First-principles data

When Ti3Ir/GaSb(001) is calculated with r²SCAN with HSE06 band edges (remark: this method failed its lab check), the n-type Schottky barrier is 0.44 eV and the p-type Schottky barrier is 0.10 eV.
We ran r²SCAN+rVV10 with HSE06 band edges on I-4 Ni3P(110) on F-43m TaRuSb(110) (remark: this method failed a lab check: a barrier's change between two metals on one substrate) and found that its n-type Schottky barrier is 0.53 eV and its p-type Schottky barrier is 0.72 eV.
We ran r²SCAN+rVV10 with HSE06 band edges on the P-6m2 TaN(11-20)/Pnma SrCaSn(001) contact (remark: this method failed a lab check: a barrier's change between two metals on one substrate) and found that its n-type Schottky barrier is 0.56 eV and its p-type Schottky barrier is 0.06 eV.
When the Im-3m Ta(100)/P63mc GaN(10-10) contact is calculated with r²SCAN+rVV10 with HSE06 band edges (remark: this method failed a lab check: a barrier's change between two metals on one substrate), the n-type Schottky barrier is 0.643 eV and the p-type Schottky barrier is 2.56 eV.